{"compound": "Li2CuPS4", "space_group": "I-4", "method": "HSE06", "theoretical direct band gap [eV]": 3.34}
{"compound": "orthorhombic BaMnS3Sr", "space_group": "Pnma", "method": "HSE06", "theoretical direct band gap [eV]": 2.77}
{"compound": "triclinic S5SbSe", "space_group": "P1", "method": "r2SCAN+rVV10", "theoretical direct band gap [eV]": 1.82, "theoretical electronic band gap Eg with SOC included [eV]": 1.76}
{"compound": "CuCr2PaO8", "space_group": "I-4m2", "method": "r2SCAN+U", "theoretical direct band gap [eV]": 0.70, "theoretical electronic band gap Eg with SOC included [eV]": 0.62}